Cl2 F2 Fe1 Tl2 (C2/m, #12) by hybrid DFT (HSE06) -> theoretical band gap 3.38 eV
Ca4 Mg1 Se5 (R-3m, #166) by rVV10 -> theoretical band gap 2.03 eV
Cu1 Mg1 O6 Se2 (C2/m, #12), at 600 kelvin by DFT (r2SCAN) -> cubic forces at classical thermal displacements percent of harmonic 23, four phonon percent of heat carrying phonons scattering 13, tunnelling percent of conductivity 11
Nb2 O10 V5(1-20) surface (P-1, #2) by DFT (r2SCAN) -> surface energy 1.14 J/m²
Ac1 Ba5 S6 (C2/m, #12) by r2SCAN+rVV10 -> unscreened plasma energy of free electrons 2.53 eV, least unscreened plasma energy over polarisations 2.44 eV, lowest plasmon 1.21 eV, width of clear window above plasmon 2.12 eV, sunlight absorbed by an opaque piece 75 %, daylight through a 10 nm film 97 %
Fe5 Ni4 Si4 Sr1 (I4/mcm, #140), double counting: fixed, bands: pbesol, kelvin: 600 by PBEsol+DMFT at 600 K with a fixed double counting -> magnetic ions' share of the states at the poorer edge of the gap by DMFT, taken as 0 if there is no gap or a wide band sets it 0.00 %
Br1 La1 O4 W1 (C2/m, #12) by DFT (r2SCAN) -> theoretical band gap 3.01 eV
Ba1 In1 Sn1 Zn2 (P4/nmm, #129) by DFT (r2SCAN) -> states at Fermi level with spin-orbit coupling 0.34 per eV per atom
pyrochlore bismuth platinate, positive charge carriers (holes) by HSE06 + spin-orbit coupling -> Seebeck coefficient at 300 K (doping 1e+18 per cm³) 522 μV/K, Seebeck coefficient at 300 K (doping 1e+19 per cm³) 326 μV/K, Seebeck coefficient at 300 K (doping 1e+20 per cm³) 148 μV/K, Seebeck coefficient at 300 K (doping 1e+21 per cm³) 42 μV/K
F4 Na1 Ni1 (P2<sub>1</sub>/c, #14) by r2SCAN+U -> site moments (Ni) 0.97 μB
Ga2Te2S (Cc) by r2SCAN+rVV10 shifted to the HSE06 gap -> theoretical onset above band gap 0.11 eV, onset of direct absorption at 10 per μm 2.00 eV, direct absorption at 589 nm 12 per μm, efficiency of an ideal solar cell 0.5 μm thick by direct absorption 28.9 %
Au1 C2 Hf3 (P6<sub>3</sub>/mmc, #194) by DFT (r2SCAN) -> shear modulus 83.6 GPa, Young's modulus 218 GPa, Poisson ratio 0.30, density 13.9 g/cm³, hydrostatic bulk modulus 182 GPa, universal anisotropy index 0.86
Ba2 Nb2 O7 (C2/m, #12) by DFT (r2SCAN) -> formation energy -3.08 eV per atom
B2 Ga1 O6 Sc1 (R-3, #148) by DFT (r2SCAN) -> theoretical least direct gap 5.14 eV
ScZr2N3 (Immm) by DFT (r2SCAN) -> phonon energy below which half of the resistivity at 77 K lies 23 meV
La3In2 (P4/mbm) by DFT (r2SCAN) -> electrons per atom (filled shells, La 5d) 2.0, band centre from the Fermi level (filled shells, La 5d) -1.05 eV, electrons per atom (filled shells, La 4f) 0.1, band centre from the Fermi level (filled shells, La 4f) -0.62 eV, electrons per atom (filled shells, In 5s) 1.2, band centre from the Fermi level (filled shells, In 5s) -5.16 eV
Li2ZnSnO4 (Pc) by DFT (r2SCAN) -> nearest neighbours (Li–O) 1.95 Å, nearest neighbours (Zn–O) 1.95 Å, nearest neighbours (Sn–O) 1.96 Å
alpha-quartz silica (P3<sub>2</sub>21, #154), pair made of an Al-for-Si substitution and a Mg-for-Si substitution by hybrid DFT (HSE06) (remark: Al_Si–Mg_Si(-3) may not be converged) -> binding energy (positive if they attract) (Fermi level at the conduction band's bottom) -2.19 eV
Ga1 K2 O4 Tl1(100) surface (I-4, #82) by DFT (r2SCAN) -> surface ionization energy 5.33 eV
In1 Te5 (Cm, #8) by r2SCAN+rVV10 -> elastic constant (C46) 1.0 GPa
monoclinic hafnium oxide, pair made of a S-for-O substitution and the N interstitial by hybrid DFT (HSE06) (remark: S_O–N_i(+5) can rearrange into a lower defect; S_O–N_i(+5) may not be converged; S_O–N_i(+3) can rearrange into a lower defect; S_O–N_i can rearrange into a lower defect; a level of S_O–N_i may be missing) -> transition level above valence band (+5/+3) 1.14 eV, transition level below conduction band (+5/+3) 4.54 eV
Zr<sub>5</sub>Al<sub>3</sub>C(0001) grown on CaAgAs(10-10) by r2SCAN+rVV10 -> shortest distance across 2.31 Å
Ba1 Ge2 Ni1(11-20) surface (R-3m, #166), slab thickness = 4.1 Å by DFT (r2SCAN) -> density of states within about 0.2 eV of the Fermi level 0.800 states/eV per atom
B2 Be2 Mn1 Zr1 (P-3m1, #164) by DFT (r2SCAN) -> density 5.23 g/cm³, energy above competing phases 217 meV/atom, cohesive energy 5.25 eV/atom, states at Fermi level 0.36 per eV per atom